DFT results

* VNi3Se4 in P-43m, no. 215: hybrid DFT (HSE06) unit cell volume (Z = 1) 158.9 Å³, volume per atom 19.86 Å³